First-principles data

Within r2SCAN+rVV10 shifted to the HSE06 gap, C14H8Se2 [#14] is found to have a refractive index at long wavelengths of 2.05, an electronic permittivity of 4.22, a refractive index at 589 nm of 2.19, a birefringence at long wavelengths of 0.584, a birefringence at 589 nm of 0.734 and a Abbe number of 8.6.
SrCaMgSi2O7 [#4] was studied in r2SCAN shifted to the HSE06 gap, where its refractive index at long wavelengths equals 1.63, its electronic permittivity equals 2.66, its refractive index at 589 nm equals 1.65, its birefringence at long wavelengths equals 0.012, its birefringence at 589 nm equals 0.012 and its Abbe number equals 66.
huntite-type YbAB was studied in r2SCAN shifted to the HSE06 gap, where its refractive index at long wavelengths equals 1.68, its electronic permittivity equals 2.81, its refractive index at 589 nm equals 1.69, its birefringence at long wavelengths equals 0.074, its birefringence at 589 nm equals 0.083 and its Abbe number equals 50.
Within r2SCAN shifted to the HSE06 gap, La4O4(PO4)Cl [Pmn21] is found to have a refractive index at long wavelengths of 1.88, an electronic permittivity of 3.53, a refractive index at 589 nm of 1.91, a birefringence at long wavelengths of 0.036, a birefringence at 589 nm of 0.038 and a Abbe number of 47.
Mg2Mn2Ta2O9 [#165] was studied in r2SCAN+U shifted to the HSE06 gap, where its refractive index at long wavelengths equals 2.00, its electronic permittivity equals 3.99, its refractive index at 589 nm equals 2.04, its birefringence at long wavelengths equals 0.055, its birefringence at 589 nm equals 0.060 and its Abbe number equals 32.
KSbBrF3 [#2] was studied in r2SCAN shifted to the HSE06 gap, where its refractive index at long wavelengths equals 1.78, its electronic permittivity equals 3.17, its refractive index at 589 nm equals 1.83, its birefringence at long wavelengths equals 0.172, its birefringence at 589 nm equals 0.202 and its Abbe number equals 23.
Within r2SCAN shifted to the HSE06 gap, CsY(SO4)2 [P-3] is found to have a refractive index at long wavelengths of 1.55, an electronic permittivity of 2.40, a refractive index at 589 nm of 1.56, a birefringence at long wavelengths of 0.013, a birefringence at 589 nm of 0.013 and a Abbe number of 71.
Within r2SCAN+rVV10 shifted to the HSE06 gap, PbFCl-type EuIF is found to have a refractive index at long wavelengths of 1.92, an electronic permittivity of 3.70, a refractive index at 589 nm of 1.98, a birefringence at long wavelengths of 0.072, a birefringence at 589 nm of 0.081 and a Abbe number of 22.
Within r2SCAN+rVV10 shifted to the HSE06 gap, C5H4BaN2O5 [#2] is found to have a refractive index at long wavelengths of 1.75, an electronic permittivity of 3.08, a refractive index at 589 nm of 1.79, a birefringence at long wavelengths of 0.264, a birefringence at 589 nm of 0.290 and a Abbe number of 30.
Within r2SCAN shifted to the HSE06 gap, AgSbF6 [R-3] is found to have a refractive index at long wavelengths of 1.49, an electronic permittivity of 2.22, a refractive index at 589 nm of 1.51, a birefringence at long wavelengths of 0.014, a birefringence at 589 nm of 0.017 and a Abbe number of 43.
Within r2SCAN shifted to the HSE06 gap + spin-orbit coupling, BiCdS2Br [#12] is found to have a refractive index at long wavelengths of 2.81, an electronic permittivity of 7.87, a refractive index at 589 nm of 3.20, a birefringence at long wavelengths of 0.324, a birefringence at 589 nm of 0.549 and an onset of direct absorption at 1 per μm of 2.42 eV.
K3Th2NpN6 [#12] was studied in r2SCAN shifted to the HSE06 gap, where its refractive index at long wavelengths equals 2.41, its electronic permittivity equals 5.79, its refractive index at 589 nm equals 2.59, its birefringence at long wavelengths equals 0.419, its birefringence at 589 nm equals 0.539 and its onset of direct absorption at 1 per μm equals 2.61 eV.